DFT results

- Mn3ZnC [Pm-3m]: r²SCAN unit cell volume (5 atoms) 62.60 Å³, volume per atom 12.52 Å³
- Ruddlesden-Popper Ba2PbO4 [I4/mmm]: B3LYP unit cell volume 255.8 Å³, number of formula units Z 2
- Zr2GeSiO8 [C2]: rigid-ion Morse (force field) (remark: doubtful) unit cell volume 611.2 Å³, number of formula units Z 2, volume per atom 25.47 Å³
- SrCaCl2Br2 [P-1]: SevenNet-0 (machine-learned potential) unit cell volume (12 atoms) 380.6 Å³
- SrSe3 [P-421m]: r²SCAN unit cell volume (8 atoms) 210.7 Å³
- Cs2TlAgBr6 [Fm-3m]: vdW-DF2 unit cell volume 1543 Å³, number of atoms in the cell 40, volume per atom 38.57 Å³
- 3R-niobium(IV) selenide: rev-vdW-DF2 unit cell volume (hexagonal axes) 196.1 Å³, number of atoms in the cell 9, volume per atom 21.78 Å³
- Ga2Se3 (digallium triselenide) [Cm]: PBEsol unit cell volume 538.3 Å³, number of formula units Z 4